La$_{2}$Ni$_{4}$Zn$_{5}$ [Fmmm, No. 69] | r²SCAN | reflectivity for light of wavelength 450 nm 53 % | reflectivity for light of wavelength 550 nm 50 % | reflectivity for light of wavelength 633 nm 54 % | reflectivity for light of wavelength 650 nm 55 %
CaCuGe$_{2}$Rh [I$\bar{4}$m2, No. 119] | r²SCAN | reflectivity for light of wavelength 450 nm 36 % | reflectivity for light of wavelength 550 nm 38 % | reflectivity for light of wavelength 633 nm 55 % | reflectivity for light of wavelength 650 nm 60 %
AuSn3As [C2/m] | r²SCAN+rVV10 | reflectivity for light of wavelength 450 nm 51 % | reflectivity for light of wavelength 550 nm 53 % | reflectivity for light of wavelength 633 nm 54 % | reflectivity for light of wavelength 650 nm 55 %
AgAuSn2 [R3m] | r²SCAN | reflectivity for light of wavelength 450 nm 69 % | reflectivity for light of wavelength 550 nm 77 % | reflectivity for light of wavelength 633 nm 81 % | reflectivity for light of wavelength 650 nm 81 %
Ag$_{8}$AuZn$_{2}$ [C2/m, No. 12] | r²SCAN | reflectivity for light of wavelength 450 nm 65 % | reflectivity for light of wavelength 550 nm 92 % | reflectivity for light of wavelength 633 nm 94 % | reflectivity for light of wavelength 650 nm 94 %
Ca2In9Sn [P4/mmm] | r²SCAN | reflectivity for light of wavelength 450 nm 82 % | reflectivity for light of wavelength 550 nm 85 % | reflectivity for light of wavelength 633 nm 86 % | reflectivity for light of wavelength 650 nm 86 %
B$_{5}$Ir$_{3}$Mo$_{2}$ [Imm2, No. 44] | r²SCAN | reflectivity for light of wavelength 450 nm 53 % | reflectivity for light of wavelength 550 nm 53 % | reflectivity for light of wavelength 633 nm 54 % | reflectivity for light of wavelength 650 nm 55 %
Li12Mg3Si4 [I-43d] | r²SCAN | reflectivity for light of wavelength 450 nm 48 % | reflectivity for light of wavelength 550 nm 52 % | reflectivity for light of wavelength 633 nm 52 % | reflectivity for light of wavelength 650 nm 50 %
AsC$_{2}$Ti$_{4}$ [Cmcm, No. 63] | r²SCAN | reflectivity for light of wavelength 450 nm 45 % | reflectivity for light of wavelength 550 nm 45 % | reflectivity for light of wavelength 633 nm 44 % | reflectivity for light of wavelength 650 nm 45 %
Bi$_{2}$O$_{6}$Pb [P4$_{2}$/mnm, No. 136] | r²SCAN | reflectivity for light of wavelength 450 nm 17 % | reflectivity for light of wavelength 550 nm 15 % | reflectivity for light of wavelength 633 nm 14 % | reflectivity for light of wavelength 650 nm 15 %
Mg$_{2}$Sn$_{2}$Y [Cmcm, No. 63] | r²SCAN | reflectivity for light of wavelength 450 nm 61 % | reflectivity for light of wavelength 550 nm 61 % | reflectivity for light of wavelength 633 nm 60 % | reflectivity for light of wavelength 650 nm 60 %
Ag2BiTe3 [Cmcm] | r²SCAN+rVV10 | reflectivity for light of wavelength 450 nm 58 % | reflectivity for light of wavelength 550 nm 57 % | reflectivity for light of wavelength 633 nm 58 % | reflectivity for light of wavelength 650 nm 58 %
CuIrMg$_{3}$PdY$_{3}$ [P$\bar{6}$, No. 174] | r²SCAN | reflectivity for light of wavelength 450 nm 54 % | reflectivity for light of wavelength 550 nm 58 % | reflectivity for light of wavelength 633 nm 59 % | reflectivity for light of wavelength 650 nm 60 %
Ho6FeBi2 [P-62m] | r²SCAN+rVV10 | reflectivity for light of wavelength 450 nm 41 % | reflectivity for light of wavelength 550 nm 41 % | reflectivity for light of wavelength 633 nm 42 % | reflectivity for light of wavelength 650 nm 42 %
AlCuNiPd [I$\bar{4}$m2, No. 119] | r²SCAN | reflectivity for light of wavelength 450 nm 58 % | reflectivity for light of wavelength 550 nm 56 % | reflectivity for light of wavelength 633 nm 62 % | reflectivity for light of wavelength 650 nm 63 %
Pd$_{8}$YZn$_{2}$ [C2/m, No. 12] | r²SCAN | reflectivity for light of wavelength 450 nm 55 % | reflectivity for light of wavelength 550 nm 58 % | reflectivity for light of wavelength 633 nm 59 % | reflectivity for light of wavelength 650 nm 59 %